DFT results

Within PBE, AgGaOS [R3m, no. 160] is found to have a unit cell volume (hexagonal axes) of 179.4 Å³ and a number of formula units Z of 3.
Within r2SCAN+rVV10, HgBS [P-3m1, no. 164] is found to have a unit cell volume (12 atoms) of 208.7 Å³.
RaSeO4 [I41/a, no. 88] was studied in r²SCAN, where its unit cell volume (24 atoms) equals 404.6 Å³.
Within r²SCAN, K4Au2O [I4/mmm] is found to have a unit cell volume of 446.6 Å³, a number of formula units Z of 2 and a volume per atom of 31.90 Å³.
Rb2LiAsO4 [Cmc21, no. 36] was studied in r²SCAN, where its unit cell volume equals 535.4 Å³ and its number of formula units Z equals 4.
Within PBEsol, β1-Cu3Al [Fm-3m] is found to have a unit cell volume (Z = 4) of 191.9 Å³.
Within r²SCAN, Y2ZnAl intermetallic [P4/mmm, no. 123] is found to have a unit cell volume (4 atoms) of 92.03 Å³.
Within PBEsol, the hafnium titanium nitride Hf2TiN3 [P2/m, no. 10] is found to have a unit cell volume of 129.8 Å³ and a number of formula units Z of 2.
In4B2P5Sb [P3m1, no. 156] was studied in PBEsol, where its unit cell volume equals 261.0 Å³ and its number of formula units Z equals 1.
Within PBEsol+D3, the lanthanum gold zinc germanide LaAu2ZnGe [I-4m2, no. 119] is found to have a unit cell volume (Z = 2) of 201.1 Å³.
the titanium niobium molybdenum sulfide Ti2NbMoS8 [Pmm2, no. 25] was studied in rev-vdW-DF2, where its unit cell volume (Z = 1) equals 224.6 Å³.
InBP2 [P-4m2, no. 115] was studied in PET-MAD-S 1.6 (machine-learned potential), where its unit cell volume equals 142.2 Å³, its number of atoms in the cell equals 8 and its volume per atom equals 17.77 Å³.